First-principles data

Formula  Space group  Theory  Result
HgF2  Pnma  optB88-vdW  cell volume V 161.8 Å³; number of atoms in the cell 12
Hf2NiCu  Amm2  PET-OMat-S (machine-learned potential)  cell volume V (Z = 2) 133.2 Å³; volume per atom 16.64 Å³
MoCoGaC  P-3m1  DFT-PBEsol  cell volume V 92.51 Å³; number of atoms in the cell 8
NiSeO3  Pnma  r²SCAN+U  cell volume V (Z = 4) 220.6 Å³
AgBiSb2Te4  Cmmm  DFT (r2SCAN)  cell volume V (Z = 2) 485.3 Å³; volume per atom 30.33 Å³
beta-TaON  -  DFT (r2SCAN)  cell volume V (12 atoms) 127.9 Å³
GeSSe  P3m1  PET-MAD-S 1.6+D3(BJ) (machine-learned potential)  cell volume V 63.40 Å³; number of formula units Z 1; volume per atom 21.13 Å³
TiV2N  P4/nmm  SevenNet-l3i5 (machine-learned potential)  cell volume V 94.70 Å³; number of formula units Z 2; volume per atom 11.84 Å³
TlPbTeCl  R3m  DFT (r2SCAN)  cell volume V (hexagonal axes) 415.9 Å³; number of atoms in the cell 12
MgCd2Te3  Cm  DFT-PBEsol  cell volume V 407.1 Å³; number of atoms in the cell 12
KPdIn  F-43m  CHGNet 0.3.0 (machine-learned potential)  cell volume V 339.8 Å³; number of formula units Z 4
Li5Pb2Cl13  P-1  r²SCAN+rVV10  cell volume V (20 atoms) 453.4 Å³